First-principles data

Ti5NbSn2 in I4/mmm, No. 139 was studied in r²SCAN, where its maximum integrated spin magnetization within an atomic sphere equals 0.89 Bohr magnetons.

Within r²SCAN, Cu3Sb(PO4)4 in Pm is found to have a maximum integrated spin magnetization within an atomic sphere of 0.95 Bohr magnetons.

K3Na3MnI8 in R-3m, No. 166 was studied in r2SCAN+U+rVV10, where its maximum integrated spin magnetization within an atomic sphere equals 4.68 Bohr magnetons.

Within r²SCAN, VCo3Zn2 in Cmmm, No. 65 is found to have a maximum integrated spin magnetization within an atomic sphere of 1.22 Bohr magnetons.

Within r²SCAN, UNi4In in F-43m is found to have a maximum integrated spin magnetization within an atomic sphere of 1.76 Bohr magnetons.

Within r2SCAN+U, CuZnGe2O6 in C2/c, No. 15 is found to have a maximum integrated spin magnetization within an atomic sphere of 0.75 Bohr magnetons.

Within r2SCAN+U, FeTi(PO4)2 in P21/m, No. 11 is found to have a maximum integrated spin magnetization within an atomic sphere of 3.38 Bohr magnetons.

ZnCoGeO4 in Cmcm, No. 63 was studied in r2SCAN+U, where its maximum integrated spin magnetization within an atomic sphere equals 2.62 Bohr magnetons and its stabilization energy of the best altermagnetic state over the best competing magnetic state equals -4.4 meV per magnetic atom.

Na2CoS2 in Ibam, No. 72 was studied in r²SCAN, where its maximum integrated spin magnetization within an atomic sphere equals 2.18 Bohr magnetons.

Within r2SCAN+U, Rb2NpO4 in I4/mmm is found to have a maximum integrated spin magnetization within an atomic sphere of 0.96 Bohr magnetons.

MnRh6Sn in P4/mmm, No. 123 was studied in r²SCAN, where its maximum integrated spin magnetization within an atomic sphere equals 3.63 Bohr magnetons.

Fe2As in F-43m, No. 216 was studied in r²SCAN, where its maximum integrated spin magnetization within an atomic sphere equals 2.81 Bohr magnetons. Experiment gives Fe2As (Cu2Sb type, P4/nmm) an ordered moment of 1.28 μB (for Fe, site M(I)).

Within r²SCAN, Ti4V2In5 in P2/m, No. 10 is found to have a maximum integrated spin magnetization within an atomic sphere of 0.44 Bohr magnetons.

Within r2SCAN+U, LiCrF4 in P21/c, No. 14 is found to have a maximum integrated spin magnetization within an atomic sphere of 2.37 Bohr magnetons, an avg. spin splitting (VBM − 1 eV to VBM) of 0.011 eV, an average spin splitting in the lowest 1 eV of unoccupied states of 0.011 eV and a stabilization energy of the best altermagnetic state over the best competing magnetic state of 0.0 meV per magnetic atom.

Co3(C2O4)(SeO3)2 in C2/m, No. 12 was studied in r2SCAN+U, where its maximum integrated spin magnetization within an atomic sphere equals 2.62 Bohr magnetons.

MnRhIr2 in I-4m2, No. 119 was studied in r²SCAN, where its maximum integrated spin magnetization within an atomic sphere equals 3.62 Bohr magnetons.

Within r²SCAN, Hf2FePt9 in P4/mmm, No. 123 is found to have a maximum integrated spin magnetization within an atomic sphere of 3.68 Bohr magnetons.

BiCrSe2 in R-3m, No. 166 was studied in r2SCAN+rVV10, where its maximum integrated spin magnetization within an atomic sphere equals 2.85 Bohr magnetons.

Within r2SCAN+U, La4CuNiO8 in C2/m, No. 12 is found to have a maximum integrated spin magnetization within an atomic sphere of 1.58 Bohr magnetons.

VP2 in I4/mcm, No. 140 was studied in r²SCAN, where its maximum integrated spin magnetization within an atomic sphere equals 1.07 Bohr magnetons.

Within r2SCAN+rVV10, Sr3Ce2PuAs6 in C2/m, No. 12 is found to have a maximum integrated spin magnetization within an atomic sphere of 4.40 Bohr magnetons.

NaNpF4 in I41/amd, No. 141 was studied in r2SCAN+U, where its maximum integrated spin magnetization within an atomic sphere equals 3.52 Bohr magnetons.

Within r2SCAN+U+rVV10, Bi2FeF8 in C2/m is found to have a maximum integrated spin magnetization within an atomic sphere of 3.52 Bohr magnetons.

Within r2SCAN+U, CuZnIrO4 in Imma, No. 74 is found to have a maximum integrated spin magnetization within an atomic sphere of 0.65 Bohr magnetons and a stabilization energy of the best altermagnetic state over the best competing magnetic state of -30 meV per magnetic atom.